Formula, Space group, Case, Method, Result
trigonal Ti₂WC₃ (titanium tungsten carbide), "P3̄m1, no. 164", (011̄2) facet, RPBE, RPBE adsorption energy of N 0.23 eV
trigonal AgZnScF₆ (silver zinc scandium fluoride), "P3̄1c, no. 163", -, r2SCAN meta-GGA, average on-site force constant of Ag 49 N/m; average on-site force constant of Zn 176 N/m; average on-site force constant of Sc 311 N/m; average on-site force constant of F 104 N/m
MnCo, Imma, -, r2SCAN meta-GGA, EFG Vzz (Mn) -1.57 ×10²¹ V/m²; EFG asymmetry (Mn) 0.41; unsigned quadrupole coupling constant (QCC) of Mn 12.6 MHz; position of the highest-frequency peak in the manganese NQR spectrum 3.66 MHz; EFG Vzz (Co) 2.85 ×10²¹ V/m²; EFG asymmetry (Co) 0.54
monoclinic Ag₂CO₃, "P2₁/m, no. 11", uniaxial [100] strain of +1.5%, DFT (PBEsol), electron band mass 0.78 m_0
tetragonal Ti₄VSiSb₂, "I4/mcm, no. 140", Mössbauer signal from 121Sb nuclei, r2SCAN meta-GGA, isomer shift (IS) at the Sb site relative to InSb 2.38 mm/s; quadrupole coupling eQV_zz at the Sb site -4.91 mm/s; EFG Vzz (Sb) 11.2 ×10²¹ V/m²
monoclinic Ge₂Te₃, "Cc, no. 9", -, r2SCAN+rVV10, mass per unit volume 5.42 g cm⁻³; energy relative to the most stable decomposition products 99 meV per atom; E_coh 3.08 eV per atom
SrInSe2, P1, -, r2SCAN+rVV10, nearest-neighbour In–Se distance 2.60 Å; nearest-neighbour Sr–Se distance 2.98 Å
triclinic RbCoF₄ (rubidium cobalt fluoride), "P1̄, no. 2", -, HSE06 hybrid DFT, calculated Eg^dir 4.14 eV